Within GGA-PBEsol, orthorhombic RuRhPtAl3 (Amm2) (+1.5% biaxial strain in the (001) plane) is found to have an electronic density of states near the Fermi level (within about 0.2 eV) of 0.231 states/eV per atom, an energy relative to the unstrained structure of 6.747 meV per atom and an average in-plane normal stress (+ tensile, − compressive) of 5.165 GPa.

Within HSE06, Li2CaMnCl6 (R3) is found to have a calculated direct band gap of 6.14 eV.